First-principles data

1. Al1 Ni4 Zr5 (space group P4/m): r2SCAN meta-GGA unit-cell volume 170.0 Å³, number of formula units Z 1
2. Eu2 Ge2 O1 S6 Zn1 (space group P4̄2₁m): r2SCAN+D3 unit-cell volume 529.9 Å³, number of atoms in the cell 24, volume per atom 22.08 Å³
3. B2 Mo1 Si1 Zr4 (space group I4/mcm): r2SCAN meta-GGA unit-cell volume (32 atoms) 518.1 Å³, volume per atom 16.19 Å³
4. Cu2 In2 Sb1 (space group C2/m): DFT (PBEsol) unit-cell volume 201.7 Å³, number of formula units Z 2
5. Bi1 Sb1 Se2 (space group P3m1): PBE+D3(BJ) unit-cell volume 335.6 Å³, number of formula units Z 3, volume per atom 27.97 Å³
6. B4 Pr2 Rh3 Ru3 (space group P6/mmm): r2SCAN+rVV10 unit-cell volume (12 atoms) 160.6 Å³
7. Au1 Bi1 Pt6 (space group Fm3̄m): DFT (PBEsol) unit-cell volume 522.3 Å³, number of atoms in the cell 32, volume per atom 16.32 Å³
8. ScSe2 (space group C2/m): r2SCAN meta-GGA unit-cell volume 293.6 Å³, number of atoms in the cell 12